DFT results

## AgCsH2 in #122
r2SCAN with spin–orbit coupling results
r2SCAN band gap with spin-orbit coupling: 2.67 eV

## PbLi2Te2(01-12) surface in #164
r²SCAN results
surface energy per unit area: 0.29 J m⁻²